Calculated properties

formula & symmetry & functional & formation energy relative to the convex hull [meV atom⁻¹] & cohesive energy per atom [eV per atom] & DOS at the Fermi level [per eV per atom] & unrenormalized Sommerfeld coefficient γ$_{0}$ [mJ/(mol K²)] & crystal density [g/cm³] & E$_{form}$ (SOC) [eV per atom] \\
\hline
monoclinic Pt$_{2}$Sr$_{6}$N & P2$_{1}$/c & r²SCAN & 31 & 3.66 & 0.48 & 10.17 & 5.46 & -0.644 \\